Simulation summary

We ran r2SCAN+rVV10 on amorphous (ZnO)0.659(Ga2O3)0.136(SiO2)0.205 (remark: a learned potential made the glass) and found that its density is 4.690 g/cm³, its Young's modulus is 84.4 GPa, its mean coordination of the cations is 4.23, its mean bond length is 1.901 Å and its formation energy is -2.00 eV/atom.
When CoIn4 [Pm-3m] is calculated with HSE06, the density of states within about 0.2 eV of the Fermi level is 0.308 states/eV per atom.
We ran r²SCAN on the (11-20) surface plane of Cd3MgSe3Te [P3m1] (6.5 Å slab) and found that its surface energy is 0.3 J/m2.
When a substitutional N impurity at the S site (N_S) in AgCd2InS4 [I-42m] is calculated with r2SCAN+rVV10 with HSE06 band edges, the unpaired electrons (charge 0) is 1 and the unpaired electrons (charge -1) is 0.00.
When the (123) surface plane of Ba6F26Mg7 [Immm] (terminated by F over 2 F, F, 2 F, MgF5, Mg and Ba3Mg2F2, from the bulk band edges) is calculated with r²SCAN, the surface ionization energy is 8.5 eV.
When FeRu3Ta4 [I4/mmm] is calculated with r2SCAN + SOC, the spin magnetisation is 0.23 T.
When In4Pt3RhSr2 [P-4m2] is calculated with r²SCAN, the field gradient Vzz (Sr) is 1.56 ×10²¹ V/m², the field gradient's asymmetry (Sr) is 0.10, the quadrupole coupling size (Sr) is 11.5 MHz, the highest NQR line (Sr) is 1.92 MHz and the field gradient's asymmetry (Rh) is 0.00.
We ran r²SCAN on NbAl10 [Fd-3m] and found that its unscreened plasma energy of free electrons is 2.40 eV, its lowest plasmon is 16.20 eV, its plasmonic quality −ε1/ε2 at 633 nm is 0.20, its sunlight absorbed by an opaque piece is 33 %, its daylight through a 10 nm film is 12 % and its mean interband ε2 from 800 to 2500 nm is 65.
We ran r²SCAN on Ca2Cu4GeSb3 [P-4m2] and found that its permittivity at 633 nm (ε1) is 7.2 and its permittivity at 633 nm (ε2) is 11.
When VMoMn4 [C2] is calculated with r²SCAN, the states at the Fermi level per eV per atom of its element (V 3d) is 0.98, the states at the Fermi level per eV per atom of its element (Mo 4d) is 0.85 and the states at the Fermi level per eV per atom of its element (Mn 3d) is 0.54.
We ran r²SCAN on a self-trapped hole in GaO [P41212] and found that its trapping energy is 0.51 eV, its level above valence band is 1.43 eV, its distortion energy is 0.92 eV and its hopping barrier is 0.20 eV.
When LaY2Rh [Pnma] is calculated with r²SCAN (remark: metallic, and in good metals electrons carry most of the heat), the bulk over shear modulus is 2.53, the longitudinal sound speed is 3.60 km/s, the transverse sound speed is 1.83 km/s, the mean sound speed is 2.05 km/s, the Debye temperature is 199 K and the minimum lattice thermal conductivity is 0.43 W/(m K).
When B2 RuTi [Pm-3m] (-4.5% uniaxial strain parallel to [111]) is calculated with LDA, the lowest optical phonon at the zone centre (negative if imaginary) is 228.6 cm⁻¹.
When Ca3Cl3P [Pm-3m] is calculated with r²SCAN, the bulk modulus is 44 GPa.
We ran HSE06 on Mg2HgPo3 [Fdd2] (remark: without spin-orbit coupling) and found that its calculated band gap is 0.7 eV.
When Al2La3NiO9 [P321] is calculated with r2SCAN+U, the elastic constant (C11) is 317 GPa, the elastic constant (C13) is 113 GPa, the elastic constant (C33) is 361 GPa and the elastic constant (C44) is 111 GPa.